DFT results

Sn₂GeSe₆ (P3̄1m), 2D sheet, 1L
functional: PBE+D3(BJ)
energy of cleavage: 0.36 J/m²

VTiSe₂Te₂ (Pm), 2D sheet, 1L
functional: PBE+D3(BJ)
energy of cleavage: 0.60 J/m²

WS₂ (P6₃/mmc), 2D sheet, thickness of 4 layers
functional: PBE+D3(BJ)
energy of cleavage: 0.59 J/m²

LaTe₃ (Cmcm), 2D sheet, 1L
functional: PBE+D3(BJ)
remark: doubtful
energy of cleavage: 0.53 J/m²

Hf₃S₅Se (Cm), 2D sheet, thickness of 2 layers
functional: PBE+D3(BJ)
energy of cleavage: 0.41 J/m²

BiSbSe₂Te (R3̄m), 2D sheet, thickness of 2 layers
functional: PBE+D3(BJ)
energy of cleavage: 0.43 J/m²

ScGeBiTe₄ (R3m), 2D sheet, thickness of 2 layers
functional: DFT (LDA)
energy of cleavage: 0.50 J/m²

GaTe (R3m), 2D sheet, thickness of 2 layers
functional: DFT (LDA)
energy of cleavage: 0.17 J/m²

TiOBr (Pmmn), sheet, 2 layers
functional: DFT (LDA)
remark: doubtful
energy of cleavage: 0.14 J/m²

Ga2TeSe (Cm), sheet, 2 layers
functional: PBE+D3(BJ)
energy of cleavage: 0.33 J/m²

Sb₄Se₃Te₃ (Pm), 2D sheet, thickness of 2 layers
functional: PBE+D3(BJ)
remark: doubtful
energy of cleavage: 0.42 J/m²

SnTiSe₄ (P2/m), 2D sheet, 1L
functional: PBE+D3(BJ)
energy of cleavage: 0.42 J/m²

TiPBr (P3m1), sheet, 2 layers
functional: rVV10
energy of cleavage: 0.43 J/m²

SnPbI₆ (R3), 2D sheet, 1L
functional: DFT (LDA)
energy of cleavage: 0.18 J/m²

orthorhombic SnSe (Pnma), 2D sheet, thickness of 3 layers
functional: rVV10
energy of cleavage: 0.53 J/m²

1T-TiSe₂, 2D sheet, thickness of 2 layers
functional: PBE+D3(BJ)
energy of cleavage: 0.60 J/m²

Pt₂Sn₂S₃Se₅ (Pm), 2D sheet, thickness of 2 layers
functional: rVV10
energy of cleavage: 0.41 J/m²

rhombohedral Sb₂Te₃ (R3̄m), 2D sheet, thickness of 2 layers
functional: r2SCAN+D3(BJ)
energy of cleavage: 0.33 J/m²

SiS₂ (P4₂/nmc), 2D sheet, thickness of 2 layers
functional: PET-OMat-S+D3(BJ) (machine-learned potential)
energy of cleavage: 0.32 J/m²

SnGeBi₄Se₈ (Cm), 2D sheet, thickness of 2 layers
functional: PET-OMAD-S+D3(BJ) (machine-learned potential)
energy of cleavage: 0.66 J/m²

NbTaPdSe₆ (Cm), 2D sheet, 1L
functional: PBE+D3(BJ)
energy of cleavage: 0.54 J/m²

SnGeSe₂ (Pmc2₁), 2D sheet, thickness of 3 layers
functional: rev-vdW-DF2
remark: doubtful
energy of cleavage: 0.52 J/m²

SnTiHf₂S₈ (Cm), 2D sheet, thickness of 2 layers
functional: PET-OMat-S+D3(BJ) (machine-learned potential)
energy of cleavage: 0.41 J/m²

GeSSe (P3m1), 2D sheet, 1L
functional: DFT (LDA)
energy of cleavage: 0.21 J/m²